Computed values

formula & symmetry & system & functional & remark & result \\
\hline
AuSe$_2$V & P6$_3$/mmc, #194 & - & r2SCAN & - & mean Bader basin volume V$_{Bader}$ of Au 26.0 Å³; mean Bader basin volume V$_{Bader}$ of V 10.6 Å³; mean Bader basin volume V$_{Bader}$ of Se 23.4 Å³ \\
ScGeSe & P4/nmm & - & r2SCAN & - & unscreened plasma frequency 5.4 eV; v$_F$,rms 0.83 ×10⁶ m/s; N_↑(E$_F$) + N_↓(E$_F$) 0.32 per eV per atom; λ$_e$-ph 0.57; transport e-ph coupling strength (λ$_{tr}$) 0.65; λ$_{tr}$-weighted median phonon energy 18 meV \\
F$_4$InSc & C2/c, #15 & - & PBEsol & - & total (electronic + ionic) dielectric constant 20.2 \\
Cu$_2$GeLa$_2$Mg$_2$Si$_3$ & C2, #5 & lattice parameters set to Mg$_2$La$_2$Ag$_2$Si$_3$Ge values & r2SCAN & - & mean NN distance 2.691 Å; average Cu-site bond length (8 nearest neighbors) 2.851 Å \\
BiCl$_6$KMn & P312, #149 & (10$\bar{1}$0)-layered antiferromagnetic order & BEEF-vdW & doubtful: it includes the strain energy of another functional's geometry & energy difference ΔE with respect to the ferromagnetically initialised state -1.92 meV per Mn atom \\
Ge$_2$Ni$_9$W & P4/mmm, #123 & - & r2SCAN & - & Drude plasma energy ħΩ_p 2.66 eV; Fermi velocity v$_F$ (rms) 1.94 ×10⁵ m/s; λ × ρ$_0$ 15.1 ×10⁻¹⁶ Ω m²; minimum plasma frequency 1.71 eV; maximum plasma frequency 3.03 eV; electrical resistivity times electron mean free path (ρ·λ) for transport along the best axis 11.9 ×10⁻¹⁶ Ω m² \\
LaO$_3$Sb & P2$_1$/m, #11 & - & r2SCAN+rVV10 & - & shortest Sb–O distance 1.97 Å; shortest La–O distance 2.47 Å \\
double perovskite CaO$_6$Sr$_2$U & - & hole carriers & r2SCAN with spin–orbit coupling & - & S at carrier concentration 1e+18 cm⁻³ and T = 300 K 688 μV K⁻¹; S at carrier concentration 1e+19 cm⁻³ and T = 300 K 490 μV K⁻¹; S at carrier concentration 1e+20 cm⁻³ and T = 300 K 296 μV K⁻¹; S at carrier concentration 1e+21 cm⁻³ and T = 300 K 122 μV K⁻¹ \\
CGeLaMn$_2$Si & P4mm, #99 & - & WC & - & density of states within about 0.2 eV of the Fermi energy 0.803 states/eV per atom; degree of spin polarisation around E$_F$ 1.52 %; largest local spin magnetic moment μ$_{spin}$ 2.252 μ_B \\
α-Na2PtO3 & C2/c & electrons & HSE06 with spin–orbit coupling & - & S at carrier concentration 1e+18 cm⁻³ and T = 600 K -712 μV K⁻¹; S at carrier concentration 1e+19 cm⁻³ and T = 600 K -514 μV K⁻¹; S at carrier concentration 1e+20 cm⁻³ and T = 600 K -318 μV K⁻¹; S at carrier concentration 1e+21 cm⁻³ and T = 600 K -137 μV K⁻¹ \\
Co2FeAl & P4/mmm & - & r2SCAN & - & ρλ along the worst axis 16.6 ×10⁻¹⁶ Ω m²; charge-current spin polarization P$_j$ 99 % \\
ScGaN2 & P4mm & on the lattice of ScAlN2 & SCAN & - & theoretical bandgap energy 0.73 eV \\
CaAg2GeSe4 & I222 & - & r2SCAN+rVV10 & - & formation enthalpy -0.71 eV/atom \\
Br$_6$CuHgTl$_2$ & C2/m, #12 & - & r2SCAN+rVV10 & - & ΔE$_{hull}$ 27 meV per atom; E$_{coh}$ 2.51 eV/atom; density 6.26 g/cc; ΔH$_f$ (incl. SOC) -0.620 eV/atom \\
LiSScSe & P3m1, #156 & - & r2SCAN & - & conduction-band effective mass 1.11 m0 \\
Sr3Cu4Ga4 & Immm & - & r2SCAN & - & hyperbolic spectral bandwidth Δ(ħω) 0.00 eV; avg. Im ε$_{inter}$ for λ from 800 to 2500 nm 37 \\
film of VB$_2$(10$\bar{1}$2) on ScNi$_2$(100) & - & - & r2SCAN+rVV10 & - & W$_{sep}$ 4.03 J/m^2; closest atomic contact across the interface 1.94 Å; junction contact potential 0.75 eV \\
C$_8$H$_{36}$N$_4$O$_{16}$P$_4$ & P$\bar{1}$, #2 & - & r2SCAN with spin–orbit coupling & - & hole-band spin splitting 0.00 meV; valence-band spin-splitting constant 0.00 eV Å; conduction-band spin splitting 0.00 meV; spin-splitting coefficient α$_{CB}$ 0.00 eV Å \\
MgFeF5 & P21/c & - & r2SCAN+U & - & magnetization M 0.00 μ_B/atom \\
Rb3PaU2O9 & P-3m1 & - & r2SCAN & - & 4p-projected electron count per Rb site in the occupied bands 5.9; centre of gravity of the occupied Rb 4p states with respect to the top of the valence band -10.53 eV; 6d-projected electron count per Pa site in the occupied bands 1.7; centre of gravity of the occupied Pa 6d states with respect to the top of the valence band -4.37 eV; 5f-projected electron count per Pa site in the occupied bands 1.5; centre of gravity of the occupied Pa 5f states with respect to the top of the valence band -3.25 eV \\
SrLaAgSeS2 & Cmcm & - & r2SCAN+rVV10 & - & Ag-site V$_{zz}$ 4.13 ×10²¹ V/m²; electric field gradient asymmetry η at the silver nucleus 0.32; Sr-site V$_{zz}$ -3.53 ×10²¹ V/m²; electric field gradient asymmetry η at the strontium nucleus 0.37; abs(C$_Q$) for Sr 26.0 MHz; highest Sr NQR frequency 4.28 MHz \\
AlGa$_2$Ge$_2$PdSc$_3$ & Amm2, #38 & - & r2SCAN & - & mean atoms-in-molecules (AIM) charge on Sc 1.51 e; mean atoms-in-molecules (AIM) charge on Pd -1.95 e; mean atoms-in-molecules (AIM) charge on Ga -0.21 e; mean atoms-in-molecules (AIM) charge on Al 1.48 e; mean atoms-in-molecules (AIM) charge on Ge -1.81 e \\
lead thiosilicate & P2$_1$/c, #14 & - & r2SCAN & - & Si-site V$_{zz}$ -0.66 ×10²¹ V/m²; electric field gradient asymmetry η at the silicon nucleus 0.41 \\
amorphous La$_2$O$_3$–HfO$_2$–Bi$_2$O$_3$ (35.7 mol% La$_2$O$_3$, 57.1 mol% HfO$_2$, 7.1 mol% Bi$_2$O$_3$) & - & - & r2SCAN+rVV10 & a learned potential made the glass & ε$_∞$ 4.39; ε$_{static}$ 23.8 \\
AuCu$_3$In$_4$Te$_8$ & P1, #1 & - & a search for surface states (r2SCAN+rVV10) & may differ on a face or cut of like energy; a narrow gap among heavy atoms, without spin-orbit coupling & theoretical band gap of the surface at the semilocal level 0.28 eV \\
AuRhS$_2$ & P2/c, #13 & - & optPBE-vdW & doubtful: it includes the strain energy of another functional's geometry & formation enthalpy -0.40 eV/atom \\
HfInZr$_6$ & P4/mmm, #123 & - & r2SCAN & - & formation enthalpy -0.11 eV/atom \\
CoIrSn$_2$Ta$_2$ & Pm, #6 & - & HSE06 & - & theoretical E$_g$^dir 1.50 eV; theoretical E$_{gap}$ with SO coupling 1.35 eV; theoretical spin-orbit-corrected direct band-gap energy 1.46 eV \\
omega-phase zirconium & - & - & r2SCAN & without LO-TO splitting & highest Γ-point phonon frequency 157 cm⁻¹ \\
uranium dialuminide & Fd$\bar{3}$m, #227 & - & r2SCAN & - & magnetization M 0.00 μ_B/atom \\
MoRu$_3$Y$_2$ & R$\bar{3}$m, #166 & - & r2SCAN & - & net magnetization 0.082 T; spin polarization at E$_F$ -8 % \\
Mg$_3$PdZn & C2/m, #12 & - & r2SCAN & - & smallest zinc–zinc separation d$_{min}$ 2.62 Å; shortest Mg–Pd distance 2.66 Å \\